DFT results

[r2SCAN+U fit to orders, Monte Carlo] Co1 Fe2 Mn1 O6 in R3, transition: Curie: TC from Jij fitted to energies of spin configurations = 526 K